DFT results

According to r2SCAN+DMFT at 600 K with a fixed double counting, paramagnetic, with an assumed rate for phonons, Tb2Fe3Al in P21 (double counting: fixed, bands: r2scan, kelvin: 600) has an electrical resistivity at 600 K from dynamical mean-field theory of 171 micro-ohm cm. At the r2SCAN+DMFT at 600 K with a fixed double counting, paramagnetic, with an assumed rate for phonons level, Mn3Pt in P63/mmc shows an electrical resistivity at 600 K from dynamical mean-field theory of 137 micro-ohm cm and a thermopower at 600 K from DMFT of -3.6 uV/K.